| Crystal | Symmetry | Case | Functional | Refractive index at 589 nm, if that lies below the direct gap | Birefringence at 589 nm, if that lies below the direct gap |
|---|---|---|---|---|---|
| zirconium pyrophosphate (ZrP2O7) | Pnnm | gap: HSE06, wavelength: 589, thickness: 500 | r²SCAN with independent particles and HSE06's gap, at 589 nm | 1.61 | 0.023 |